r²SCAN predicts that La2Pd6B (Fm-3m) has a net spin moment of 0.00 Bohr magnetons per atom.

r2SCAN+rVV10 gives tin monoxide (Pmn2₁, No. 31) (T = 300 K) a κph ∥ a of 29 W m⁻¹ K⁻¹, a LTC along the b-axis of 3.7 W m⁻¹ K⁻¹ and a lattice thermal conductivity along the c axis of 7.4 W m⁻¹ K⁻¹.

r2SCAN with HSE06 band edges predicts that fluorine incorporated on the selenium sublattice (F_{Se}) in Sr₂Zn₂O₂SeS (P3m1, No. 156) (at the allowed chemical potentials that minimize its formation energy) (remark: further charges may be stable) has a defect formation energy of the +1 charge state for EF at the valence band edge of 0.00 eV, a defect formation energy of the -1 charge state for EF at the valence band edge of 4.37 eV and a defect formation energy of the -2 charge state for EF at the valence band edge of 7.77 eV.

r²SCAN gives EuScO₃ (Pnma, No. 62) a zz component of the Sc electric-field-gradient tensor in its principal axis system of 1.17 ×10²¹ V/m², an asymmetry parameter of the electric field gradient at Sc of 0.12, a Sc quadrupolar coupling magnitude of 6.23 MHz and a max. NQR freq. (Sc) of 1.33 MHz.

r2SCAN+U predicts that SCGO (SrGa₃Cr₉O₁₉) has a VB1–VB2 splitting in the spin channel of the VBM of 0.00 eV.

SevenNet-0 (machine-learned potential) predicts that CsCaCO3F (P-6m2) has a lowest optical phonon frequency at Γ (imaginary shown as negative) of -137.6 1/cm.

HSE06+SOC gives the Zn₀.₅₆₂₅Mg₀.₄₃₇₅S₀.₅Se₀.₅/Ge heterojunction, strained to GaAs (110) (remark: this method failed a lab check: barrier for electrons) a conduction band step from the first layer to the second layer of -0.175 eV.

r²SCAN gives Nb₃Mo₃Ni₂ (P4mm, No. 99) a formation enthalpy of 0.06 eV atom⁻¹.

rVV10 gives NiPtAl₂ (P4/mmm, No. 123) a lowest optical phonon frequency at Γ (imaginary shown as negative) of 95.87 1/cm.

HSE gives Mg₄SnSeS₂Te₂ (Pm, No. 6) (remark: doubtful: it includes the strain energy of another functional's geometry) a ΔH_mix relative to Mg₄SnS₃Te₂ (R3m) and Mg₄SnSe₃Te₂ (R3m) of 1.067 meV/atom.

r²SCAN gives V₃IrPt₂ (Imma, No. 74) a number of electrons in occupied 3d states per V atom of 3.9, a barycentre of the filled part of the V 3d band referenced to the Fermi energy of -2.04 eV, a number of electrons in occupied 5d states per Ir atom of 7.9, a barycentre of the filled part of the Ir 5d band referenced to the Fermi energy of -3.63 eV, a number of electrons in occupied 5d states per Pt atom of 8.8 and a barycentre of the filled part of the Pt 5d band referenced to the Fermi energy of -4.38 eV.

r2SCAN+rVV10 predicts that a neutral vacant lithium site (Va_{Li}) in Rb₂LiVS₄ (Fddd, No. 70) (Li-rich growth conditions) has a formation energy E_f of 3.72 eV.